formula & symmetry & theory & Curie temperature excluding 4f moments [K] & mean-field transition temperature T$_{MF}$ without 4f moments [K] & Curie–Weiss temperature excluding 4f moments [K] & bandwidth of spin-wave excitations [meV] \\
\hline
HoNi4Au & F-43m & r²SCAN & 122 & 217 & 217 & 519 \\